First-principles data

Crystal	Functional	Remark	Result
HfW₂(110) (Fd3̄m)/Cu₂SiSe₃(010) (Cc) interface	r2SCAN+rVV10	this method failed a lab check: work of separation	W_sep 3.38 J/m²
Sr₂Nb₅O₉(001) (P4/mmm)/NaBr(100) (Fm3̄m) interface	r2SCAN+rVV10	this method failed a lab check: work of separation	W_sep 0.991 J/m²
Ga₂O₃(011̄2) (R3̄c)/TaON(100) (P2₁/c) interface	r2SCAN+rVV10	-	W_sep 2.95 J/m²; minimum interfacial distance 1.85 Å; interface dipole potential -1.20 eV
SrZrN₂(101̄4) (R3̄m)/Ge(110) (Fd3̄m) interface	r2SCAN+rVV10	-	W_sep 1.14 J/m²; minimum interfacial distance 1.97 Å; interface dipole potential -2.51 eV
Pbam PbZrO3(001) on P-4m2 InGaAs2(001) [zincblende (100)]	r2SCAN+rVV10	-	W_sep 1.20 J/m²; minimum interfacial distance 1.88 Å; interface dipole potential -0.86 eV
TaB₂(101̄1) (P6/mmm)/TiSi₂(010) (Fddd) interface	r2SCAN+rVV10	-	W_sep 2.71 J/m²; minimum interfacial distance 2.06 Å; contact potential difference (CPD) 0.155 eV
Ni₃S₂(011̄2) (R32)/KCuO₂(010) (Cmcm) interface, fit 3	r2SCAN+rVV10	this method failed a lab check: work of separation	W_sep 0.822 J/m²
P63mc MoN(10-10) on Fm-3m Ir(100)	r2SCAN+rVV10	-	W_sep 4.35 J/m²; minimum interfacial distance 1.97 Å
K(110) (Im3̄m)/Ra(110) (Im3̄m) interface	r2SCAN+rVV10	-	W_sep 0.391 J/m²; minimum interfacial distance 4.65 Å; contact potential difference (CPD) 0.112 eV
RuO₂(100) (P4₂/mnm)/SrCN₂(011̄2) (R3̄m) interface	r2SCAN+rVV10	this method failed a lab check: work of separation	W_sep 0.90 J/m²
CrSb(0001) (P6₃/mmc)/Se(101̄0) (P3₁21) interface, fit 2	r2SCAN+rVV10	this method failed a lab check: work of separation	W_sep 2.13 J/m²
YMg(100) (Pm3̄m)/RuS₂(100) (Pa3̄) interface	r2SCAN+rVV10	this method failed a lab check: work of separation	W_sep 4.59 J/m²